GGA-PBEsol run on GaO3Sc (R-3, rhombohedral) finished: computed Eg^dir = 4.40 eV
HSE06 run on F6InTa (Fm-3m, cubic) finished: computed Eg^dir = 4.69 eV
HSE06 run on Ba2PaS6Tm (P21/c, monoclinic) (remark: 4f levels left out) finished: computed Eg^dir = 3.19 eV, computed E_gap with SO coupling = 2.88 eV, computed SOC-corrected minimum direct gap = 2.97 eV
HSE06 run on Sr2MnN3 (Cmcm) finished: computed Eg^dir = 0.85 eV
HSE06 run on NiO8PbS2 (C2/m, monoclinic) finished: computed Eg^dir = 5.68 eV, computed E_gap with SO coupling = 5.34 eV
r²SCAN+U run on NbNi3O6 (C2, monoclinic) finished: computed Eg^dir = 1.29 eV
GW (G0W0@r²SCAN) run on GeInTe3 (P-31m, trigonal) finished: computed Eg^dir = 1.39 eV, quasiparticle residue at the top of the valence band = 0.75, Z_CBM = 0.77, computed E_gap with SO coupling = 0.92 eV, computed SOC-corrected minimum direct gap = 1.13 eV
HSE06 run on SeTe (P212121, orthorhombic) finished: computed Eg^dir = 1.52 eV, computed E_gap with SO coupling = 1.20 eV, computed SOC-corrected minimum direct gap = 1.45 eV; vs expt.: Se0.5Te0.5 (alloy, P3121): optical gap = 0.75 eV (approximate, nominal composition, optical absorption)
HSE06 run on FGaO4S (P-1, triclinic) finished: computed Eg^dir = 6.57 eV, computed E_gap with SO coupling = 6.57 eV
HSE06 run on H2Mg5O6 (R-3m, rhombohedral) finished: computed Eg^dir = 6.26 eV
HSE06 run on Ce5NaTe8 (I-4, tetragonal) finished: computed Eg^dir = 1.70 eV
HSE06 run on RbGdTe4 (P4/nbm) finished: computed Eg^dir = 0.92 eV, computed E_gap with SO coupling = 0.71 eV
HSE06 run on KO8Rb3Ru2 (P-3m1, trigonal) finished: computed Eg^dir = 2.68 eV
HSE06 run on Mg2PdO4 (Imma) finished: computed Eg^dir = 2.54 eV, computed E_gap with SO coupling = 2.47 eV
r²SCAN run on AsKNa2O4 (Pmn21, orthorhombic) finished: computed Eg^dir = 4.37 eV
HSE06 run on C17H15NS (P21) finished: computed Eg^dir = 3.40 eV, computed E_gap with SO coupling = 3.40 eV